Compound & Symmetry & Functional & Magnetic moment per atom [μB per atom] \\
\hline
MgVF$_{4}$ & Cmmm & r2SCAN+U & 0.0 \\
Nb$_{4}$VC$_{5}$ & I4/m & r2SCAN meta-GGA & 0.0 \\